Computed values

compound  space group  method  result
Pd6TaY  P4/mmm  DFT-r2SCAN  energy above hull 18 meV/atom; cohesive energy 5.26 eV/atom; states at Fermi level 0.33 per eV per atom; unenhanced Sommerfeld coefficient 6.16 mJ/(mol K²); density 11.69 g/cm³; formation energy with spin-orbit coupling -0.675 eV/atom
InZn2Sr  Pmma  DFT-r2SCAN  energy above hull 47 meV/atom; cohesive energy 2.14 eV/atom; states at Fermi level 0.42 per eV per atom; unenhanced Sommerfeld coefficient 3.96 mJ/(mol K²); density 5.98 g/cm³
Heusler InAu2Lu  -  DFT-r2SCAN  energy above hull 10 meV/atom; cohesive energy 4.12 eV/atom; states at Fermi level 0.39 per eV per atom; unenhanced Sommerfeld coefficient 3.72 mJ/(mol K²); density 14.05 g/cm³; formation energy with spin-orbit coupling -0.736 eV/atom
Ni14PtAl  Amm2  DFT-r2SCAN  energy above hull 50 meV/atom; cohesive energy 4.75 eV/atom; states at Fermi level 1.07 per eV per atom; unenhanced Sommerfeld coefficient 40.3 mJ/(mol K²); density 9.81 g/cm³; formation energy with spin-orbit coupling -0.098 eV/atom